Calculated properties

Formula	Symmetry	Functional	Remark	Total spin moment [μB/formula unit]
triclinic CsBrCl4	#2	r2SCAN	-	0.00
Heusler TmAg2In	-	PBE	other calculations of this phase find no net moment	1.35
orthorhombic Co2ZrSi (cobalt zirconium silicide)	#63	r2SCAN	-	0.00
tetragonal Cd2SiS4	#121	r2SCAN+rVV10	-	0.00
ThPtSi	P63mc	PBEsol	-	0.00
triclinic Zn2In2Al3SbN8	#1	r2SCAN+rVV10	-	0.00
monoclinic Fe-Co-Pd compound Fe2Co3Pd4	#12	HSE06	another spin order may be lower	13.85
rhombohedral K4ZnAs2 (potassium zinc arsenide)	#166	HSE06+D3	-	0.00